Ir2GaGe3 (space group P-4m2) by r2SCAN → unit cell volume (6 atoms) 103.0 Å³
Sn<sub>6</sub>SSe<sub>4</sub>Te (space group P3m1) by r2SCAN → unit cell volume 336.8 Å³, number of formula units Z 1
Y<sub>5</sub>SiSe<sub>5</sub> (space group C2/m) by PET-MAD-S 1.6 (machine-learned potential) → unit cell volume (22 atoms) 584.1 Å³
V<sub>5</sub>Cr<sub>4</sub>Ni (space group P4/mmm) by PET-OMAD-S (machine-learned potential) → unit cell volume 118.8 Å³, number of formula units Z 1
NaCd<sub>4</sub>O<sub>4</sub> (space group I4/m) by PBEsol → volume of the unit cell (Z = 2) 259.9 Å³, volume per atom 14.44 Å³
Ba2RhRuO6 (space group C2/m) by r2SCAN → conventional cell volume 259.8 Å³, number of formula units Z 2
Nb<sub>2</sub>N (space group I4<sub>1</sub>/amd) by PBEsol → conventional cell volume (Z = 4) 156.5 Å³, volume per atom 13.05 Å³
Ru<sub>4</sub>CSi<sub>3</sub> (space group R3) by r2SCAN → unit cell volume (hexagonal axes) 301.4 Å³, number of atoms in the cell 24
full-Heusler LuNi<sub>2</sub>Sn by LDA → unit cell volume (16 atoms) 241.9 Å³
AlO(NO<sub>3</sub>) (space group P-1) by r2SCAN+rVV10 → cell volume 253.4 Å³, number of atoms in the cell 24, volume per atom 10.56 Å³
FeNi<sub>4</sub>Sn<sub>4</sub> (space group P6<sub>3</sub>/mmc) by r2SCAN → unit-cell volume 290.9 Å³, number of atoms in the cell 18
HoTi<sub>2</sub>B<sub>6</sub> (space group P6/mmm) by PBE → unit cell volume 85.95 Å³, number of formula units Z 1, volume per atom 9.550 Å³
HfZrO<sub>4</sub> (space group I-4m2) by vdW-DF2 → cell volume (12 atoms) 180.2 Å³
Li<sub>3</sub>Eu<sub>4</sub>As<sub>3</sub>F<sub>2</sub> (space group R3m) by r2SCAN → unit cell volume (hexagonal axes) 749.9 Å³, number of atoms in the cell 36
TlSbO<sub>3</sub> (space group R-3) by vdW-DF3-opt2 → conventional cell volume (hexagonal axes, 30 atoms) 536.1 Å³, volume per atom 17.87 Å³
Mg4ZnS4Se (space group P1) by r2SCAN → cell volume 226.2 Å³, number of formula units Z 1